Calculated properties

crystal	symmetry	system	method	remark	result
CaY2SnN	P4/mmm, No. 123	-	DFT-r2SCAN	-	ρλ figure of merit along the worst transport axis 23.4 ×10⁻¹⁶ Ω m²
Sr2CuGe3	Fmmm, No. 69	-	DFT-r2SCAN	-	ħω_p 1.73 eV; Fermi-surface rms average of v_F 4.70 ×10⁵ m/s; interconnect figure of merit ρλ 78.8 ×10⁻¹⁶ Ω m²; ω_p,min 1.33 eV; maximum plasma energy ħω_p 1.92 eV; resistivity × MFP along the best axis 65.0 ×10⁻¹⁶ Ω m²
La2IrCuSn4	Amm2, No. 38	-	DFT-r2SCAN	-	interband part of Im ε(ω) at a photon energy of 0.5 eV 54; interband part of Im ε(ω) at a photon energy of 0.75 eV 42; interband part of Im ε(ω) at a photon energy of 1 eV 28; interband part of Im ε(ω) at a photon energy of 1.25 eV 25; interband part of Im ε(ω) at a photon energy of 1.5 eV 22; interband part of Im ε(ω) at a photon energy of 2 eV 17
TaV3Mn4	Pmmm, No. 47	-	DFT-r2SCAN	-	calculated density 8.45 g/cc
C6H14N8O2	C2/c	-	r²SCAN+rVV10	-	V_zz(O) -13.3 ×10²¹ V/m²; quadrupole asymmetry parameter for oxygen 0.74; O quadrupolar coupling constant C_Q (absolute value) 8.26 MHz; highest zero-field quadrupole resonance frequency of the O nuclei 2.28 MHz
zinc-blende AlAs	F-43m	Te on As's site next to interstitial H	DFT-r2SCAN	-	pairing energy (energy cost of separating the pair) for Te_As^{•} + H_i′ ⇌ (Te_As-H_i)^{×} 0.78 eV
Y2Ga	I4/mmm, No. 139	-	DFT-r2SCAN	-	ρ_0λ within the basal plane 15.16 10⁻¹⁶ Ω m²; out-of-plane (c-axis) ρλ product 36.81 10⁻¹⁶ Ω m²
monoclinic Cu2SiSe3(010)/orthorhombic Ba2ZnAs2(010) junction	-	-	r²SCAN+rVV10	-	interfacial work of separation 0.687 J/m^2; smallest cross-interface atomic separation 2.41 Å; dipole-induced potential shift at the interface 2.20 eV
M-type LuTaO4	C2/c	Pd substituting for Lu, 1 in 4	PBE0	-	calculated largest E_g near the Fermi energy 3.014 eV; calculated occupied-unoccupied gap 3.014 eV; total spin moment m_s of the cell 1 Bohr magnetons; maximum local spin moment 0.629 Bohr magnetons
La2YScSe6	P21/c, No. 14	-	r²SCAN+rVV10	-	occupied Se 4p band centre relative to the VBM -2.07 eV
Pu2Pt2Ge	P4/mbm, No. 127	-	HISS	not the ground state	net magnetization 2.0 μB/atom
ZrSc7Bi4	I-42m, No. 121	-	DFT-PBEsol	-	elastic stiffness coefficient c33 158.5 GPa; elastic stiffness coefficient c44 27.81 GPa; polycrystalline Poisson's ratio ν (Hill average) 0.293; longitudinal acoustic velocity (polycrystalline average) 4.090 km/s; S-wave velocity of the polycrystalline material 2.214 km/s; Debye temperature derived from elastic moduli 256.1 K
Co4Al3Si	P4/mmm, No. 123	-	DFT-r2SCAN	-	bulk modulus B 201 GPa
HgGaSCl	P3m1	-	r²SCAN+SOC	-	E_g (r2SCAN+SOC) 1.20 eV
Zr3Co2Ga4	P-6	-	DFT-r2SCAN	-	ΔH_f -0.6 eV atom⁻¹
Sc4Mn4Si3Ge	Pm, No. 6	-	DFT-HSE06	-	ΔH_f -0.6 eV atom⁻¹
Zn2As2O7	C2/c	Li on Zn's site, site 8f at 0.18 0.31 0.71	DFT-HSE06	further charges may be stable	donor level (+1/0) above E_v 0.37 eV; donor ionization energy (+1/0) 3.82 eV; acceptor ionization energy (0/-1) 0.70 eV; acceptor level (0/-1) below E_c 3.50 eV
α-CuAlCl4	-	interstitial copper, in the growth limit that most favours this defect	r²SCAN with HSE06 band edges	-	energy of formation for net charge +1 with the electron chemical potential at the VBM -0.21 eV; energy of formation for net charge 0 with the electron chemical potential at the VBM 2.74 eV; energy of formation for net charge -1 with the electron chemical potential at the VBM 5.33 eV
CeScSb	I4/mmm, No. 139	-	r²SCAN+rVV10	-	ħω_p 2.14 eV; Fermi-surface rms average of v_F 2.76 ×10⁵ m/s; interconnect figure of merit ρλ 31.8 ×10⁻¹⁶ Ω m²; ω_p,min 1.50 eV; maximum plasma energy ħω_p 2.39 eV; resistivity × MFP along the best axis 25.9 ×10⁻¹⁶ Ω m²
Mg14NiVO16	Pmmm, No. 47	-	r²SCAN+U	-	electron effective mass m_n* (density of states) 16 m₀; effective DOS N_c (T = 300 K) 1.6e+21 per cm³; gap to the next-higher conduction band in the same spin channel 0.03 eV; hole effective mass m_h* 46 m₀; hole DOS effective mass 20 m₀; effective density of states in the valence band at room temperature 2.3e+21 per cm³
RbAu3Te2	P-3m1, No. 164	-	PET-MAD-S 1.6+D3(BJ) (machine-learned potential)	-	ΔH_f -0.3 eV atom⁻¹
Cs2CrO4	Pnma, No. 62	-	DFT-HSE06	-	calculated direct gap E_g^dir 4.80 eV
bilayer with MoTeS on top of PtSeTe	-	-	HSE06 with r²SCAN's spin-orbit shift	unreliable, as it has next to no gap	calculated energy gap of the bottom layer 1.13 eV; calculated energy gap of the top layer 1.49 eV
Mg2Al2TeSe4	P-3m1, No. 164	-	rev-vdW-DF2	-	ΔH_f -0.9 eV atom⁻¹
C4H11NO2S	Pmn21, No. 31	sheared by +3.38% between the [100] and [001] axes	G0W0+BSE	-	lowest direct exciton binding energy 1.668 eV; energy of the first bright exciton 8.001 eV; real part of the complex refractive index at 589 nm with excitonic effects 1.603
Ti3Sb2	Pnma, No. 62	-	DFT-r2SCAN	-	Ti 3d partial density of states at the Fermi level per eV per Ti atom 0.77; Sb 5s partial density of states at the Fermi level per eV per Sb atom 0.006; Sb 5p partial density of states at the Fermi level per eV per Sb atom 0.075
KTlCa2F8	Pmmm, No. 47	-	DFT-r2SCAN	-	ΔH_f -3.3 eV atom⁻¹
ordered Mg0.5Hg0.5Se	I-42d, No. 122	temperature: 300, grain: 20, mass of: Hg, mass: 65.4	Boltzmann equation in r²SCAN, with Hg's mass set to 65.4	-	average lattice thermal conductivity at room temperature for a grain size of 20 nm (BTE, r2SCAN, atomic mass of one element modified) 0.75 W/mK
SrMg6Zn2	P4/mmm, No. 123	-	DFT-r2SCAN	-	modulus of rigidity 16.6 GPa; Young's modulus of elasticity 43.8 GPa; Poisson's ratio (μ) 0.32; calculated density 2.87 g/cc; bulk modulus (K) 39.8 GPa; universal elastic anisotropy index 7.1
AuScSnSe3	Pnma, No. 62	-	r²SCAN+rVV10	-	first-neighbor distance r(Au–Se) 2.48 Å; first-neighbor distance r(Sc–Se) 2.72 Å; first-neighbor distance r(Sn–Se) 2.75 Å
MnB	I41/amd, No. 141	-	DFT-r2SCAN	-	nearest-neighbour B–B distance 1.81 Å; first-neighbor distance r(Mn–B) 2.17 Å
Ba2Au6Ga	P-3m1, No. 164	-	DFT-r2SCAN	-	reflectivity for light of wavelength 450 nm 55 %; reflectivity for light of wavelength 550 nm 59 %; reflectivity for light of wavelength 633 nm 56 %; reflectivity for light of wavelength 650 nm 56 %